{"formula": "tetragonal BiGa2As", "sg": "P-4m2", "xc": "r2SCAN+rVV10", "sunlight absorbed by an opaque piece [%]": 58, "daylight through a 10 nm film [%]": 33, "width of hyperbolic range [eV]": 0.00, "mean interband ε2 from 800 to 2500 nm": 7.9}
{"formula": "rhombohedral SnBiSe", "sg": "R3m", "xc": "r2SCAN+rVV10", "sunlight absorbed by an opaque piece [%]": 49, "daylight through a 10 nm film [%]": 18, "width of hyperbolic range [eV]": 0.00, "mean interband ε2 from 800 to 2500 nm": 13}